{"formula": "orthorhombic ScHfGe₄", "sg": "Amm2", "case": "compare: mixture", "xc": "LDA against the same mixture relaxed again", "LDA energy relative to the mixture of competing phases [meV/atom]": -44}